Formula	Symmetry	Theory	Result
FeCm₃O₆	Cmc2₁	r2SCAN+U	mean Bader charge (Fe) 1.72 e; mean Bader charge (Cm) 2.11 e; mean Bader charge (O) -1.34 e
AgTiO(AsO₄)	C2/c	r2SCAN	mean Bader charge (Ag) 0.75 e; mean Bader charge (Ti) 2.40 e; mean Bader charge (As) 2.85 e; mean Bader charge (O) -1.20 e
VRh₄CuGa₂	P4/mmm	r2SCAN	mean Bader charge (V) 1.28 e; mean Bader charge (Rh) -0.65 e; mean Bader charge (Cu) 0.19 e; mean Bader charge (Ga) 0.56 e
TiTaNi₄	P4/mmm	r2SCAN	mean Bader charge (Ti) 1.41 e; mean Bader charge (Ta) 1.27 e; mean Bader charge (Ni) -0.67 e
IrNb₃Te₆	P6₃22	r2SCAN	mean Bader charge (Ir) -0.36 e; mean Bader charge (Nb) 1.11 e; mean Bader charge (Te) -0.50 e
La6Ga5Al	Immm	r2SCAN	mean Bader charge (La) 1.19 e; mean Bader charge (Ga) -1.21 e; mean Bader charge (Al) -1.09 e
CaLaIr₄Si₄	P4/mmm	r2SCAN	mean Bader charge (Ca) 1.41 e; mean Bader charge (La) 1.58 e; mean Bader charge (Ir) -1.52 e; mean Bader charge (Si) 0.77 e
C12H8N4S	C2/c	r2SCAN+rVV10	mean Bader charge (C) 0.25 e; mean Bader charge (H) 0.09 e; mean Bader charge (N) -1.01 e; mean Bader charge (S) 0.31 e
Co₄PtIn₅	P4/mmm	r2SCAN	mean Bader charge (Co) -0.27 e; mean Bader charge (Pt) -0.93 e; mean Bader charge (In) 0.40 e
MnHfSe₃	Ama2	r2SCAN+rVV10	mean Bader charge (Mn) 1.15 e; mean Bader charge (Hf) 2.05 e; mean Bader charge (Se) -1.06 e
La2Cu3Al5	Ibam	r2SCAN	mean Bader charge (La) 1.43 e; mean Bader charge (Cu) -1.79 e; mean Bader charge (Al) 0.50 e
C9H16O4	C2/c	r2SCAN+rVV10	mean Bader charge (C) 0.39 e; mean Bader charge (H) 0.09 e; mean Bader charge (O) -1.25 e
Na₃Tl₄AgI₈	R-3m	r2SCAN+rVV10	mean Bader charge (Na) 0.86 e; mean Bader charge (Tl) 0.58 e; mean Bader charge (Ag) 0.43 e; mean Bader charge (I) -0.67 e
Cu₂SnS₃	Imm2	r2SCAN	mean Bader charge (Cu) 0.54 e; mean Bader charge (Sn) 1.46 e; mean Bader charge (S) -0.85 e
BaSrSnBr₆	P4₂nm	r2SCAN+rVV10	mean Bader charge (Ba) 1.58 e; mean Bader charge (Sr) 1.60 e; mean Bader charge (Sn) 1.25 e; mean Bader charge (Br) -0.74 e
SrSbTeO₆	P-31c	r2SCAN	mean Bader charge (Sr) 1.71 e; mean Bader charge (Sb) 3.02 e; mean Bader charge (Te) 2.79 e; mean Bader charge (O) -1.25 e